Simulation summary

With GGA-PBEsol, we obtain for monoclinic Cu2Ni2TeO6 (space group No. 12) (remark: doubtful) an enthalpy of formation of -0.65 eV/atom.

With r2SCAN+SOC, we obtain for electrons in monoclinic K2Cd(N3)4 (space group No. 12) a maximum power factor divided by relaxation time at 300 K of 8.5 ×10¹⁰ W/(m K² s), a maximum power factor divided by relaxation time at 600 K of 12 ×10¹⁰ W/(m K² s) and a maximum power factor divided by relaxation time at 900 K of 13 ×10¹⁰ W/(m K² s).

Calculations on tetragonal Sr2IrH5 (space group No. 107) with GGA-PBEsol yield an elastic Debye temperature θD of 313.6 K.

Calculations on tetragonal Ba2CuTeO6 (space group No. 139) with LDA yield a N(E) within ~0.2 eV of EF of 0.230 states/eV per atom, a spin polarisation near the Fermi level of -17.15 % and a largest local magnetic moment (spin contribution) of 0.368 Bohr magnetons.

With r2SCAN+rVV10, we obtain for rhombohedral TlDySe2 (space group No. 166) an electric field gradient (EFG) Vzz at thallium nuclei of -6.29 ×10²¹ V/m², an EFG asymmetry parameter η at the Tl site of 0.00, an electric field gradient (EFG) Vzz at selenium nuclei of 2.61 ×10²¹ V/m² and an EFG asymmetry parameter η at the Se site of 0.00.

With r2SCAN+U, we obtain for rhombohedral Bi2FeInO6 (space group No. 146) an electric field gradient (EFG) Vzz at iron nuclei of 2.92 ×10²¹ V/m², an EFG asymmetry parameter η at the Fe site of 0.01, an electric field gradient (EFG) Vzz at indium nuclei of 5.94 ×10²¹ V/m², an EFG asymmetry parameter η at the In site of 0.01, an unsigned quadrupole coupling constant (QCC) of In of 111 MHz and a maximum indium nuclear quadrupole resonance (NQR) frequency of 18.5 MHz.

Calculations on a (010)-oriented monoclinic CaLa2HfO6 surface (space group No. 14) (6.0 Å slab) with HISS+SOC yield an E_vac − E_CBM of 1.59 eV.

With r2SCAN+U, we obtain for rhombohedral MnSnO3 (space group No. 167) a 2p-projected electron count per O site in the occupied bands of 5.1 and a DOS-weighted average of E − E_VBM over occupied O 2p states of -3.02 eV.

Calculations on Cs2LiBiCl6 (space group Fm-3m) with GGA-PBEsol yield a lowest zone-centre optic mode frequency (negative when imaginary) of 25.47 cm^-1.

With r2SCAN+rVV10, we obtain for hexagonal Sr7LaSi16 (space group No. 191) a difference in %R between polarizations (λ = 633 nm) of 50 points.

With r2SCAN+rVV10, we obtain for amorphous SiBC (atomic ratio Si:B:C = 8:35:57, ρ = 2.946 g/cm³) (remark: a learned potential made the glass; the glass is under strong stress) a harmonic specific heat at 500 K of 1.31 kJ/(kg K) and a harmonic specific heat at 600 K of 1.46 kJ/(kg K).

Calculations on C9H11BrN2O4 (space group P21) with r2SCAN+rVV10 shifted to the HSE06 gap yield a refractive index at 589 nm at 34° to the c axis of 1.60, a b-axis refractive index at 589 nm of 1.86 and a refractive index for 589 nm light polarised at an angle of 31° to the a-axis of 1.87.